Computed values

- SrPd2AsP [I4/mmm, tetragonal]: HSE theoretical band gap Eg 0.00 eV